Calculated properties

At the DFT (PBEsol) level, HfPd [P4/nmm, No. 129] shows a unit cell volume of 70.57 Å³ and a number of atoms in the cell of 4. At the r2SCAN+rVV10 level, Zr2HfNbSe8 [C2/m, No. 12] shows a unit cell volume of 587.8 Å³ and a number of formula units Z of 2. According to DFT (r2SCAN), SrLa4 [I4/mmm, No. 139] has a unit cell volume (10 atoms) of 419.0 Å³. According to r2SCANh, Ga15ReN16 [I-43m, No. 217] has a unit cell volume of 732.2 Å³, a number of atoms in the cell of 64 and a volume per atom of 11.44 Å³. At the vdW-DF-cx level, Tl2SnF4 [Fmm2, No. 42] shows a unit cell volume of 568.1 Å³, a number of atoms in the cell of 28 and a volume per atom of 20.29 Å³. At the r2SCAN+rVV10 level, titanium trichloride [P-1, No. 2] shows a unit cell volume (16 atoms) of 372.5 Å³ and a volume per atom of 23.28 Å³. At the DFT (PBEsol) level, MgCd3Zn2O6 [P3m1, No. 156] shows a unit cell volume (12 atoms) of 166.4 Å³. At the DFT (r2SCAN) level, Pt2Ni2GeSi3 [Pm, No. 6] shows a unit cell volume (8 atoms) of 110.4 Å³. According to r2SCAN+rVV10, antimony arsenide [C2/m, No. 12] has a unit cell volume of 437.8 Å³ and a number of atoms in the cell of 16. At the DFT (PBEsol) level, KCu2BiCl6 [R-3, No. 148] shows a unit cell volume (hexagonal axes) of 858.5 Å³ and a number of atoms in the cell of 30. According to optB88-vdW, Li3Cl2At [Imm2, No. 44] has a unit cell volume (Z = 2) of 300.4 Å³. At the r2SCAN+rVV10 level, HgBeO2 [P21, No. 4] shows a unit cell volume of 387.2 Å³ and a number of atoms in the cell of 32.